As₄Si₂Sr₃ (C2/c), point defect Te_{As}, 8f site, fractional coordinates 0.24, 0.43, 0.25 by r2SCAN+rVV10 with HSE06 band edges → (+/0) donor level above the valence band 1.47 eV, (+/0) donor level below the conduction band 0.03 eV
CuHfSe₃Tl(011) surface (Cmcm), top layer Cu, then Se, from the bulk band edges by HSE06 → surface EA 4.03 eV
CdNi₄Yb(100) surface (F4̄3m), top layer half a layer of Yb, then 2 Ni by r²SCAN → Yb magnetic moment (topmost sites, within atomic spheres) 0.21 Bohr magnetons
Ba₂Bi₂Mg (Ibam), conduction-band electrons by r2SCAN + SOC (remark: The undoped crystal's own electrons and holes change the coefficient by 10 μV/K or more up to 10¹⁸ per cm³ at 600 K and up to 10¹⁹ at 900 K, and the second set's often at heavier doping and lower temperature too. Those values hang on the gap, and on giving electrons and holes the same relaxation time. r2SCAN usually makes a gap too narrow. HSE06 gives these bands a gap of 0.51 eV) → max. power factor/τ (Seebeck magnitude ≥ 100 μV/K, T = 300 K) 7.1 ×10¹⁰ W/(m K² s)